Calculated properties

MgCdSi2P4 [I-4], Mg on Cd's site, in the growth that favours it most by r2SCAN with HSE06 band edges => defect formation energy at mid-gap -0.04 eV
BaGaSnH [P3m1], Cr on Ga's site, in equilibrium with the phases into which the crystal would decompose by r2SCAN with HSE06 band edges => defect formation energy at mid-gap 1.10 eV